Crystal	Symmetry	Functional	C11 [GPa]	C12 [GPa]	C13 [GPa]	C22 [GPa]	C23 [GPa]	C33 [GPa]
Rb₂ZrSeS₂	#63	r²SCAN+rVV10	34.1	17.7	9.3	51.0	19.1	69.1